First-principles data

According to r²SCAN+U, monoclinic Zr₈PtFe₇F₄₈ [C2/m, monoclinic] (remark: the magnetic order is undecided) has a M_tot of 4.00 μB per formula unit.
At the r²SCAN+rVV10 level, cubic AlIn₇As₈ [F-43m, cubic] shows a M_tot of 0.00 μB per formula unit.
According to DFT (r2SCAN), trigonal AlSrLiF₆ [P-31c, trigonal] has a M_tot of 0.00 μB per formula unit.
According to PBE+U, rhombohedral CoScBa₃O₆ [R-3c, rhombohedral] has a M_tot of 0.00 μB per formula unit.
According to DFT (r2SCAN), orthorhombic Ni₅Pd₄Fe₂Mn [Pmm2, orthorhombic] (remark: another spin order may be lower) has a M_tot of 14.93 μB per formula unit.
At the r²SCAN+U level, tetragonal CrNa₂F₄ [P4/mmm, tetragonal] shows a M_tot of 0.00 μB per formula unit.
At the r²SCAN+rVV10 level, cubic Ta₄H₃ [I-43d, cubic] shows a M_tot of 0.00 μB per formula unit.
At the DFT (r2SCAN) level, Tl4CaU3O12 [Im-3m] shows a M_tot of 0.00 μB per formula unit.